Computed values

Ga1 Hf1 O6 Sb1 in P321, no. 150 by r2SCAN+rVV10 → cell volume (27 atoms) 299.2 Å³
Li2Mo2O5(SeO3)2 in Pmn21 by r2SCAN+D3 → cell volume (Z = 12) 2609 Å³, volume per atom 12.79 Å³